First-principles data

InSc2KS4 (No. 187)
functional: DFT (r2SCAN)
zz component of the K electric-field-gradient tensor in its principal axis system: -3.15 ×10²¹ V/m²
asymmetry parameter η of the K EFG tensor: 0.00
K quadrupolar coupling magnitude: 4.60 MHz
highest K NQR frequency: 2.30 MHz
zz component of the Sc electric-field-gradient tensor in its principal axis system: 0.37 ×10²¹ V/m²
asymmetry parameter η of the Sc EFG tensor: 0.00

Mn4MoV3 (No. 47)
functional: DFT (r2SCAN)
zz component of the Mo electric-field-gradient tensor in its principal axis system: -1.59 ×10²¹ V/m²
asymmetry parameter η of the Mo EFG tensor: 0.53
Mo quadrupolar coupling magnitude: 0.847 MHz
highest Mo NQR frequency: 0.242 MHz

C9H16DyNaO9 (No. 2)
functional: r²SCAN+rVV10
shear modulus G: 8.0 GPa
elastic modulus (E): 20.1 GPa
Poisson's coefficient ν: 0.25
ρ: 2.26 g/cm^3
bulk modulus B: 10.5 GPa
universal anisotropy: 3.7

TiZrCa2Ge2O10 (No. 2)
functional: r²SCAN shifted to the HSE06 gap
real part of the refractive index at 589 nm with the electric field 39° off the b axis: 1.89
refractive index at 589 nm for light polarized at 15° to a: 1.91
refractive index at 589 nm at 19° to the c axis: 2.02

HfNiF6 (No. 225)
functional: r²SCAN+U
AFM–PM transition temperature T_N: 5.3 K
magnetic ordering temperature in the mean-field approximation: 7.3 K
asymptotic Curie temperature: -7.4 K
width of the magnon spectrum: 1.9 meV
spin-wave velocity along the fastest direction: 1.3 km s⁻¹

AuMg2Sr (No. 63)
functional: DFT (r2SCAN)
Sr RMS displacement per axis at 0 K: 0.047 Å
Mg RMS displacement per axis at 0 K: 0.064 Å
Au RMS displacement per axis at 0 K: 0.038 Å

ZnPd3La2As4 (No. 115)
functional: DFT (r2SCAN)
mean interband ε″ (800–2500 nm): 27

Sm2MgSe4 (Fd-3m), (100) surface
functional: r²SCAN+rVV10
remark: 4f levels left out
surface ionisation energy: 5.67 eV

Fm-3m HfB12(110) on P42/mnm MoO2(100)
functional: r²SCAN+rVV10
work of separation W_sep: 2.76 J/m^2
shortest nearest-neighbor distance across the interface: 1.28 Å
work function difference (HfB12 minus MoO2): -1.28 eV

27R-SiC (R3m), Si vacancy, site 3a at 0 0 0.44
functional: hybrid DFT (HSE06)
ε(2+/+) − E_v: 1.30 eV
E_c − ε(2+/+): 1.62 eV
ε(-/2-) − E_v: 2.43 eV
E_c − ε(-/2-): 0.49 eV

Ru3TiO6 (No. 14)
functional: r²SCAN+U
ρ: 6.86 g/cm^3
energy above the convex hull of competing phases: 84 meV atom⁻¹
D(E_F): 0.33 per eV per atom

InCr4 (No. 87)
functional: r²SCAN-L
remark: not the ground state; doubtful
density of states within about 0.4 eV of the Fermi energy: 0.822 states/eV per atom

rock-salt zirconium carbide (No. 225)
functional: HSE06 + SOC
intrinsic carrier density at 300 K: 1.1e+21 cm⁻³
intrinsic carrier density at 600 K: 1.1e+21 cm⁻³
intrinsic carrier density at 900 K: 1.1e+21 cm⁻³

Al2GaIn2Sb5 (No. 44)
functional: PET-OMat-S (machine-learned potential)
softest optical mode frequency at q = 0 (negative if unstable): 37.94 cm-1

β-gallium(III) oxide, S interstitial migration, q = 0
functional: RPA+ on r²SCAN's orbitals
remark: this method missed its lab check
migration energy barrier in the [0 1 0] direction: 0.36 eV

SnF2 (P41212)
functional: hybrid DFT (HSE06)
net magnetization: 0.00 μB per atom

GaAlAu2Ba (No. 25), (1+1) SL
functional: DFT (r2SCAN)
heat of formation: -0.64 eV atom⁻¹

CuScSn2Se5 (Cmc21)
functional: r²SCAN+rVV10
exfoliation energy E_exf with the layer frozen at its bulk geometry: 54.5 meV Å⁻²
basal spacing of the crystal: 9.07 Å
minimum interlayer atom–atom distance: 3.36 Å

HfIn2O5 (No. 62)
functional: PBE0
net magnetization: 0.00 μB per atom

Ag(111)/Sr2Sn(100) Schottky contact
functional: r²SCAN+rVV10 with HSE06 band edges
remark: this method failed a lab check: a barrier's change between two metals on one substrate
φ_Bn: 0.207 eV
φ_Bp: 0.321 eV

MgYbK2As2 (No. 115)
functional: r²SCAN+rVV10
Mg quadrupolar coupling magnitude: 4.69 MHz
highest Mg NQR frequency: 1.41 MHz
zz component of the As electric-field-gradient tensor in its principal axis system: -11.7 ×10²¹ V/m²
asymmetry parameter η of the As EFG tensor: 0.66
As quadrupolar coupling magnitude: 87.9 MHz
highest As NQR frequency: 47.0 MHz

Zn2GeSiAs4 (No. 121)
functional: DFT (r2SCAN)
average atomic basin volume of zinc from Bader analysis: 15.4 Å^3
average atomic basin volume of germanium from Bader analysis: 19.6 Å^3
average atomic basin volume of silicon from Bader analysis: 14.7 Å^3
average atomic basin volume of arsenic from Bader analysis: 27.6 Å^3

BiTeO4 (No. 9)
functional: DFT (r2SCAN)
bulk modulus B: 78.3 GPa

Cu8NbTi (No. 83)
functional: DFT-PBEsol
volume per atom: 12.4 Å^3/atom